We ran r²SCAN+rVV10 with HSE06 band edges on a F dopant on a Te site (F_Te) in orthorhombic ordered MgTe₀.₇₅S₀.₂₅ (space group Pmn2₁, no. 31) (site 2a at 0 0.16 0.61) and found that its donor level (+/0) above E_v is 2.41 eV, its donor level (+/0) below E_c is 0.93 eV, its acceptor level (0/-) above E_v is 2.48 eV and its acceptor level (0/-) below E_c is 0.86 eV. When orthorhombic RuMgO₄ (space group Pnc2, no. 30) (at 600 K) is calculated with r2SCAN, the frequency at 50% cumulative lattice thermal conductivity for 100 nm grains is 107 1/cm and the frequency at 90% cumulative lattice thermal conductivity for 100 nm grains is 272 1/cm. When FrSrAs (space group P4/nmm) is calculated with HSE06, the calculated minimum direct band gap is 1.52 eV, the bandgap calculated with spin–orbit coupling (SOC) is 1.32 eV and the calculated min. direct gap (incl. SOC) is 1.44 eV. We ran LDA on tetragonal HfCaN₂ (space group P4/nmm, no. 129) and found that its calculated band gap is 1.65 eV. When francisite (BiCu₃O₈Se₂Cl) is calculated with r²SCAN+rVV10 shifted to the HSE06 gap, the n_∞ is 2.00, the electronic dielectric constant is 4.01, the index of refraction at 589 nm is 2.06, the long-wavelength birefringence is 0.063, the 589 nm birefringence is 0.078 and the Abbe coefficient is 23. When orthorhombic Cu₄CdCaO₆ (space group Pmm2, no. 25) (+1.5% biaxial strain in the (100) plane) is calculated with PBEsol, the lowest zone-center optical phonon frequency (negative if imaginary) is 73.17 1/cm. When a Fe dopant on a Cr site (Fe_Cr) in tetragonal Pt₆CrNb (space group P4/mmm, no. 123) (1 in 4) is calculated with PBEsol, the substitution energy is 0.19 eV. When non-crystalline (Al₂O₃)₀.₆₉₅(ZrO₂)₀.₃₀₅ is calculated with r²SCAN+rVV10 (remark: a learned potential made the glass), the mean Z*_Al is 2.86 e, the mean Z*_O is -2.00 e and the mean Z*_Zr is 4.64 e. When rhombohedral NiZnLa₂O₆ (space group R3̄, no. 148) is calculated with r²SCAN+U, of the electrons alone, at long wavelengths, the RI is 2.840 and the birefringence is 0.030. We ran HISS on a slab model of the (101̄0) surface of CdCaCs₂I₆ (about 7 Å thick) and found that its electron affinity χ is 2.31 eV. We ran r²SCAN+rVV10 on NbSe (space group Pnma) and found that its volume per atom is 21.6 Å^3/atom. When tetragonal AlPr₂O₃N (space group I4mm, no. 107) is calculated with HSE06 (remark: 4f levels left out), the calculated band gap is 1.94 eV. We ran HSE12s on a (100)-oriented surface of orthorhombic CuNi₂Ti (space group Pmmn, no. 59) (4.2 Å film) (remark: doubtful: it includes the strain energy of another functional's geometry) and found that its surface energy γ is 1.97 J/m2. We ran r2SCAN on ScZnSi (space group P63/mmc) and found that its unscreened Drude plasma frequency ħω_p is 3.02 eV, its smallest principal value of unscreened ħω_p is 2.29 eV, its energy of the lowest plasmon mode is 15.29 eV, its solar-weighted absorptance of an optically thick sample is 46 %, its luminous transmittance T_lum for a 10 nm thin film is 23 % and its width of the photon-energy range with hyperbolic dispersion is 0.07 eV. We ran r2SCAN on RbIrTe2 (space group P-3m1) and found that its lowest zone-center optical phonon frequency (negative if imaginary) is 63.44 1/cm, its average κ_L at room temperature is 5.675 W m⁻¹ K⁻¹, its lattice thermal conductivity perpendicular to the c axis at room temperature is 7.725 W m⁻¹ K⁻¹, its lattice thermal conductivity κ_L along c at room temperature is 1.574 W m⁻¹ K⁻¹ and its mean phonon thermal conductivity κ_ph at room temperature, excluding phonon-isotope scattering is 5.780 W m⁻¹ K⁻¹. When monoclinic ZnAu₂RhBa₈ (space group P2/m, no. 10) is calculated with r2SCAN, the Zn-site V_zz is -1.74 ×10²¹ V/m², the magnitude of the Zn quadrupole coupling constant is 5.14 MHz and the position of the highest-frequency peak in the zinc NQR spectrum is 1.46 MHz. When wolframite-type scandium tantalate is calculated with r2SCAN, the mean net atomic charge of Sc from Bader analysis is 2.16 e, the mean net atomic charge of Ta from Bader analysis is 3.03 e and the mean net atomic charge of O from Bader analysis is -1.30 e. When a film of ScSi on F-terminated diamond(001) is calculated with r2SCAN, the interface energy E_int is -2.54 J/m2. When trigonal lithium niobate (-1% biaxial strain in the (11-20) plane) is calculated with PBEsol, the lowest zone-center optical phonon frequency (negative if imaginary) is 148.3 1/cm. We ran r²SCAN+rVV10 on monoclinic AcSiS₃ (space group P2₁/c, no. 14) and found that its energy above the hull (EAH) is 0.0 meV per atom, its energy of cohesion is 5.30 eV atom⁻¹, its density is 4.77 g/cm3 and its formation energy with SOC is -1.717 eV atom⁻¹. When a N dopant on an O site (N_O) in theta-alumina (site 4i at 0.5 0 0.76, in the growth that favours it most) is calculated with r²SCAN with HSE06 band edges, the E_f(q = 0, E_F = E_VBM) is 2.04 eV and the E_f(q = -1, E_F = E_VBM) is 5.48 eV. When Gd16Ir4In4O (space group F-43m) is calculated with r2SCAN, the per-atom electron population of the occupied Gd(5d) states is 2.1, the centroid of the occupied Gd 5d PDOS (E_F = 0) is -1.81 eV, the per-atom electron population of the occupied Gd(4f) states is 7.0, the centroid of the occupied Gd 4f PDOS (E_F = 0) is -5.36 eV, the per-atom electron population of the occupied Ir(5d) states is 8.0 and the centroid of the occupied Ir 5d PDOS (E_F = 0) is -2.74 eV. We ran r²SCAN+rVV10 on orthorhombic ordered SrBr₀.₅Cl₁.₅ (space group Amm2, no. 38) and found that its splitting of the top two valence bands is 0.32 eV. We ran r²SCAN with HSE06 band edges on interstitial Zr in Zr2ON2 (space group P1) (in the growth that favours it most) (remark: further charges may be stable) and found that its defect formation energy at mid-gap is 4.22 eV. We ran PBEsol on trigonal ordered Al₄.₅Ga₁.₅N (space group P3̄m1, no. 164) and found that its E_form is -0.09 eV atom⁻¹. When orthorhombic ordered In₀.₇₅Al₀.₂₅As₀.₅Sb₀.₅ (space group Cmm2, no. 35) (-0.5% uniaxial strain along [010]) is calculated with HSE06 (remark: without LO-TO splitting), the highest Γ-point phonon frequency is 312 1/cm. We ran r2SCAN on orthorhombic RuCo₃V₂ (space group Cmmm, no. 65) and found that its V-site V_zz is 1.56 ×10²¹ V/m², its EFG asymmetry parameter η at the V site is 0.39, its magnitude of the V quadrupole coupling constant is 1.97 MHz, its position of the highest-frequency peak in the vanadium NQR spectrum is 0.415 MHz, its Ru-site V_zz is 0.88 ×10²¹ V/m² and its EFG asymmetry parameter η at the Ru site is 0.57. We ran r2SCAN on tetragonal SnCu₄Sr₂As₃ (space group P4̄m2, no. 115) and found that its DOS(E_F) (with SOC) is 0.32 per eV per atom. We ran PBEsol on a (110)-oriented surface of tetragonal MoW₄Ta₃ (space group P4/mmm, no. 123) (11.3 Å film) and found that its E_vac − E_F is 4.79 eV. When conduction electrons in tetragonal ordered Sn₀.₈Ge₀.₂Te (space group I4, no. 79) is calculated with r²SCAN+SOC (remark: The undoped crystal's own electrons and holes change the coefficient by 10 μV/K or more up to 10¹⁹ per cm³ at 600 K and up to 10²⁰ at 900 K, and the second set's often at heavier doping and lower temperature too. Those values, of which some even have their sign reversed, hang on the gap, and on giving electrons and holes the same relaxation time. r2SCAN usually makes a gap too narrow. HSE06 gives these bands a gap of 0.35 eV), the (S²σ/τ)_max at room temperature subject to abs(S) ≥ 100 μV/K is 11 ×10¹⁰ W/(m K² s). We ran r2SCAN on YMoN3 (space group Ama2) (-0.75% biaxial strain in the (010) plane) and found that its energy difference ΔE with respect to the unstrained lattice is 1.290 meV per atom and its avg. in-plane stress (+ = tension) is -1.888 GPa. We ran r2SCAN on Ti2CoAs (space group P21/m) and found that its titanium 3d density of states at the Fermi energy per eV per titanium atom is 0.81, its cobalt 3d density of states at the Fermi energy per eV per cobalt atom is 0.59, its arsenic 4s density of states at the Fermi energy per eV per arsenic atom is 0.008 and its arsenic 4p density of states at the Fermi energy per eV per arsenic atom is 0.12.